DFT results

Crystal  Space group  Method  Result
KNaAg2Te2  No. 12  r²SCAN+rVV10  volume of the conventional unit cell 703.9 Å³; number of formula units Z 4
alpha-WCl6  -  r²SCAN+D3(BJ)  volume of the conventional unit cell (hexagonal axes) 531.7 Å³; number of formula units Z 3; volume per atom 25.32 Å³
CuGaSi2O6  No. 146  BLYP  volume of the conventional unit cell (hexagonal axes, Z = 3) 290.6 Å³
Zn8PtTe7  No. 216  DFT (r2SCAN)  volume of the conventional unit cell 1772 Å³; number of formula units Z 4
Na3CuNb2Sb2O12  No. 2  DFT (r2SCAN)  volume of the conventional unit cell 510.8 Å³; number of atoms in the cell 40
PdAgCu2  No. 123  EAM (force field)  volume of the conventional unit cell 56.49 Å³; number of formula units Z 1; volume per atom 14.12 Å³
BaIrZnIn  R3m  DFT (r2SCAN)  volume of the conventional unit cell (hexagonal axes, 12 atoms) 313.8 Å³
WCrP2I2  P-6m2  DFT (LDA)  volume of the conventional unit cell (6 atoms) 113.3 Å³